Computed values

Q: What does DFT-HSE06 give for the (110) surface of PdAuIn2 [Fm-3m] (9.4 Å film)?
A: The calculated Eg is 0.00 eV.

Task: estimate the r²SCAN+rVV10 result for LaCoSb [I4_1md].
Answer: calculated Eg 0.00 eV

Q: What does SCAN0 give for CuCd2GaS4 [I-42m]?
A: The calculated Eg is 2.75 eV.

Task: estimate the DFT-HSE06 result for Y2MgGe2 [P4/mbm].
Answer: calculated Eg 0.00 eV

Q: What does DFT-HSE06 give for PbHgBr2 [R-3m]?
A: The calculated Eg is 2.20 eV.

Task: estimate the HSE12s result for Ti8Ni3Ag [P4/mmm].
Answer: calculated Eg 0.00 eV

Task: estimate the DFT-HSE06 result for Ba4(HF2)(PF6)3F4 [P-1].
Answer: calculated Eg 8.54 eV

Q: What does RS-DDH give for BaAl2Ga2O7 [P63/m] (at 4.5 GPa)?
A: The calculated Eg is 7.25 eV.

Task: estimate the vdW-DF2 result for Zn6NAsBi2 [Fm-3m].
Answer: calculated Eg 0.00 eV

Q: What does DFT-r2SCAN give for CaSc2Pd4Ge4 [Immm]?
A: The calculated Eg is 0.00 eV.

Q: What does DFT (LDA) give for Al7PAs6 [R3m] (on the lattice of Ga7PAs6)?
A: The calculated Eg is 1.29 eV.

Task: estimate the DFT-HSE06 result for BaCoIrGe2 [I-4m2].
Answer: calculated Eg 0.00 eV

In the lab, bulk CoAl (Pm-3m) shows a band gap of 0 eV (metallic, no gap).
Q: What does HSE03 give for cobalt monoaluminide(11-20) [P3m1] (6.7 Å film)?
A: The calculated Eg is 0.00 eV.

Task: estimate the DFT-HSE06 result for AlGe [Cm].
Answer: calculated Eg 0.00 eV

Q: What does DFT-HSE06 give for Y2Pt2Te [P-6m2]?
A: The calculated Eg is 0.00 eV.

Task: estimate the DFT-HSE06 result for Eu8(CN)(CN2)3I9 [P3m1].
Answer: calculated Eg 2.60 eV

Q: What does mBEEF give for SrHOCl [P6_3mc]?
A: The calculated Eg is 6.11 eV.

Task: estimate the DFT-HSE06 result for Ba3VO5 [I4/mcm].
Answer: calculated Eg 2.54 eV

Task: estimate the DFT-HSE06 result for MgHgTe2 [P3m1].
Answer: calculated Eg 1.03 eV

Task: estimate the DFT-HSE06 result for Ba2RuN3 [Cmce].
Answer: calculated Eg 0.00 eV

Measurements on unstrained WSe2 (P63/mmc) find a band gap of 1.21 eV (indirect, bulk).
Q: What does GFN1-xTB (tight binding) give for 2H-tungsten(IV) selenide (+4.5% shear strain between [11-20] and [0001])?
A: The calculated Eg is 1.33 eV.

Q: What does BEEF-vdW give for Ta6MoW4Ru [Imm2]?
A: The calculated Eg is 0.00 eV.

In the lab, NbS2Cl2 (C2/m) shows a band gap of 1.89 eV (single crystal, 298 K, indirect, optical absorption).
Q: What does r²SCANh give for NbS2Cl2 [C2/m] (on the r2SCAN+rVV10 structure)?
A: The calculated Eg is 2.31 eV.

Q: What does DFT-HSE06 give for TlS2AtO8 [C2/m]?
A: The calculated Eg is 3.90 eV.

Task: estimate the evGW@r²SCAN result for ordered Si0.5Ge1.5N2O [P1] (+3% biaxial strain in the (001) plane).
Answer: calculated Eg 5.78 eV

Task: estimate the DFT-HSE06 result for MnPt2Se6 [C2/m].
Answer: calculated Eg 0.00 eV

Task: estimate the HISS result for W4Cr5(100) [I4/mmm] (8.9 Å film).
Answer: calculated Eg 0.00 eV

Q: What does DFT-HSE06 give for indium tellurate [P321]?
A: The calculated Eg is 3.20 eV.

As measured, Sr3Al2O6 (Pa-3) has a band gap of 6.3 eV.
Task: estimate the DFT-HSE06 result for Sr3Al2O6 [C2/c].
Answer: calculated Eg 4.56 eV

Task: estimate the DFT-HSE06 result for ordered ScTe0.75Se0.25 [Cmmm].
Answer: calculated Eg 0.00 eV

Task: estimate the DFT-HSE06 result for Ag3Mg2RuO6 [C2/m].
Answer: calculated Eg 1.87 eV

Task: estimate the DFT-r2SCAN result for DyMoO4Br [P-1] (remark: 4f levels left out).
Answer: calculated Eg 2.20 eV